Calculated properties

Mg3Se2S [Imm2, #44]
functional: LDA
unit cell volume: 296.3 Å³
number of atoms in the cell: 12

ScIn3Al3N7 [Cm, #8]
functional: r2SCAN
conventional cell volume: 363.9 Å³
number of atoms in the cell: 28

InGa3O6 [R3, #146]
functional: PET-OMat-S (machine-learned potential)
conventional cell volume (hexagonal axes, 30 atoms): 325.1 Å³

Mg2HgZn3S6 [P3m1]
functional: r2SCAN+rVV10
volume of the conventional unit cell: 256.2 Å³
number of formula units Z: 1

C40 TaGe2
functional: HSE06
unit cell volume: 143.6 Å³
number of formula units Z: 3

alpha-CaF2
functional: r2SCAN
unit-cell volume: 160.9 Å³
number of atoms in the cell: 12

ZrSeS [P3m1, #156]
functional: r2SCANh
volume of the unit cell: 76.17 Å³
number of formula units Z: 1
volume per atom: 25.39 Å³

Mg2GeSi2O8 [C2/m, #12]
functional: PBEsol
conventional cell volume: 274.2 Å³
number of atoms in the cell: 26

TiNi2 [Fd-3m, #227]
functional: OFR2
unit cell volume: 290.7 Å³
number of formula units Z: 8

Al2AsP [P-4m2]
functional: GFN1-xTB (tight binding)
volume of the conventional unit cell (4 atoms): 85.79 Å³

LuNi2B2C [I4/mmm, #139]
functional: PBE
volume of the unit cell: 127.3 Å³
number of formula units Z: 2
volume per atom: 10.61 Å³

In3Al2P3As2 [R3m, #160]
functional: LDA
cell volume V (hexagonal axes, 30 atoms): 716.0 Å³

Ca3AsCl3 [Pm-3m, #221]
functional: r2SCAN
unit cell volume (7 atoms): 189.6 Å³

IrMoO5 [P21/c, #14]
functional: r2SCAN+rVV10
conventional cell volume: 633.4 Å³
number of formula units Z: 8
volume per atom: 11.31 Å³

Mn2FeIr [P4/mmm, #123]
functional: r2SCAN
conventional cell volume (Z = 1): 53.00 Å³

NaRhAs [P213, #198]
functional: r2SCAN
cell volume: 262.2 Å³
number of atoms in the cell: 12

MgF2 [P42/mmc]
functional: PBE
conventional cell volume (18 atoms): 693.4 Å³

TaW5Au2 [P-4m2, #115]
functional: PET-OMAD-S (machine-learned potential)
unit-cell volume: 128.6 Å³
number of atoms in the cell: 8

NaLaCdAs2 [Cmc21, #36]
functional: r2SCAN+rVV10
cell volume V: 487.6 Å³
number of formula units Z: 4
volume per atom: 24.38 Å³

BaAl2ZrO6 [P4/mmm, #123]
functional: PET-OMat-S (machine-learned potential)
cell volume (Z = 1): 107.8 Å³
volume per atom: 10.78 Å³

Co3PdPt3 [R3, #146]
functional: PET-OMat-S (machine-learned potential)
unit cell volume (hexagonal axes): 289.2 Å³
number of formula units Z: 3

Sc3CuAu [P2/m, #10]
functional: PBEsol
unit cell volume: 202.9 Å³
number of atoms in the cell: 10

BaMn2SnO6 [P4/mmm, #123]
functional: PBEsol
conventional cell volume (10 atoms): 113.1 Å³

KNaCdSe2 [I-4m2, #119]
functional: PBEsol
cell volume: 274.5 Å³
number of atoms in the cell: 10

SrCa2P2 [P63/mmc]
functional: HSEsol
unit cell volume (10 atoms): 283.9 Å³
volume per atom: 28.39 Å³

ZnIn2O4 [Imma]
functional: r2SCAN+D4
cell volume (28 atoms): 351.3 Å³
volume per atom: 12.55 Å³

Hf4ZrC5 [I4/mmm, #139]
functional: PBE
volume of the unit cell: 253.0 Å³
number of formula units Z: 2

TiPtCu4 [F-43m, #216]
functional: HSE06
unit cell volume: 307.9 Å³
number of atoms in the cell: 24
volume per atom: 12.83 Å³

TaRuRhGe [I-4m2, #119]
functional: r2SCAN
volume of the conventional unit cell: 117.5 Å³
number of formula units Z: 2
volume per atom: 14.69 Å³

Tl2SeO4 [C2, #5]
functional: r2SCAN+rVV10
volume of the unit cell (28 atoms): 505.7 Å³

AcRuTlH6 [P3m1, #156]
functional: r2SCAN
volume of the conventional unit cell: 104.9 Å³
number of formula units Z: 1

HfVO4 [Cmmm, #65]
functional: PET-OMat-S (machine-learned potential)
unit cell volume: 138.4 Å³
number of formula units Z: 2